Compound; Space group; Functional; Remark; Result
Pt4Ni3Pd3Cu2 intermetallic; I4/mmm, #139; HISS; doubtful; unit cell volume (Z = 2) 334.4 Å³
3R-indium monoselenide; -; r2SCAN+rVV10; -; "unit cell volume (hexagonal axes) 353.3 Å³; number of atoms in the cell 12"
Y3Pd2Al7 intermetallic; R-3m, #166; rMS-RPBEl; -; "unit cell volume (hexagonal axes) 688.6 Å³; number of atoms in the cell 36; volume per atom 19.13 Å³"
lanthanum cobalt arsenide (LaCo2As3); Pbcm, #57; r2SCAN+rVV10; -; unit cell volume (24 atoms) 413.5 Å³
zinc indium tin arsenide (ZnIn2SnAs4); I-42m, #121; r²SCAN; -; unit cell volume (16 atoms) 429.9 Å³
hexagonal mercury(II) oxide; -; r2SCAN+D3(BJ); -; "unit cell volume 97.66 Å³; number of formula units Z 3"
WRe intermetallic; Pm-3m, #221; optB86b-vdW; -; unit cell volume (2 atoms) 30.86 Å³
CaCd4Zn2 intermetallic; I4/mmm, #139; r²SCAN; -; "unit cell volume (Z = 2) 289.4 Å³; volume per atom 20.67 Å³"
B2 IrZr; -; vdW-DF-cx; -; "unit cell volume 35.08 Å³; number of atoms in the cell 2"
GeSi3; Pmm2; PET-OMAD-S (machine-learned potential); -; "unit cell volume 247.4 Å³; number of atoms in the cell 12; volume per atom 20.61 Å³"
lithium magnesium cobalt oxide (LiMgCo2O4); P2/m, #10; r2SCAN+U; -; unit cell volume (Z = 1) 73.28 Å³
palladium phosphide (Pd2P); Fm-3m, #225; PET-OMAD-S (machine-learned potential); -; unit cell volume (12 atoms) 179.9 Å³